We ran r2SCAN+rVV10 on Cu1 O8 V3 in P-1 and found that its unit-cell volume is 145.4 Å³ and its number of formula units Z is 1.
We ran r2SCAN on Al3 As3 B1 Sb1 in P3m1 and found that its cell volume V is 177.3 Å³ and its number of formula units Z is 1.
We ran r2SCAN on Al2 O6 Re1 in P-31m and found that its unit cell volume is 83.25 Å³ and its number of formula units Z is 1.
We ran PET-OMat-S (machine-learned potential) on Ba3 N3 Ru1 in P63/m and found that its conventional cell volume is 335.1 Å³ and its number of atoms in the cell is 14.
When C7H6N2S8 in C2 is calculated with rVV10, the unit-cell volume (92 atoms) is 1307 Å³ and the volume per atom is 14.21 Å³.
When Mg5 S2 Se3 in Imm2 is calculated with SOGGA, the volume of the unit cell is 489.9 Å³, the number of formula units Z is 2 and the volume per atom is 24.49 Å³.
When Cs2BaNb2O7 in C2/m is calculated with r2SCAN, the cell volume V (Z = 2) is 400.8 Å³.
We ran PBEsol on In1 S1 Se1 in P21/c and found that its conventional cell volume (12 atoms) is 305.4 Å³.
When La1 O4 Ta1 in P-4m2 is calculated with PET-MAD-S 1.6 (machine-learned potential), the unit cell volume (Z = 1) is 74.62 Å³.
We ran HSE06 on Ge2Si5C in Pmm2 and found that its unit cell volume is 143.6 Å³, its number of atoms in the cell is 8 and its volume per atom is 17.95 Å³.
When N2 Ni1 Y2 in I4/mmm is calculated with r2SCAN, the volume of the unit cell is 142.7 Å³ and the number of formula units Z is 2.
We ran HSE06+D3 on Bi2 Sn1 Te4 in R-3m and found that its unit cell volume (hexagonal axes, Z = 3) is 669.3 Å³ and its volume per atom is 31.87 Å³.
We ran r2SCAN+rVV10 on CH6BeBr3P in Pc and found that its unit-cell volume is 754.1 Å³, its number of atoms in the cell is 48 and its volume per atom is 15.71 Å³.
We ran r2SCAN+rVV10 on As1 Co1 Sc2 in Amm2 and found that its volume of the conventional unit cell (Z = 2) is 137.3 Å³.
When CdTaCu4 in F-43m is calculated with PET-OMAD-S (machine-learned potential), the cell volume V is 322.5 Å³ and the number of formula units Z is 4.
We ran r2SCAN on Cd2Si2AsP3 in C2 and found that its cell volume is 350.1 Å³ and its number of formula units Z is 2.